r²SCAN gives alpha-Ga2O3 (space group R-3c, rhombohedral) (+4.5% axial strain in the [1-100] direction) an average transverse strain of -1.308 %.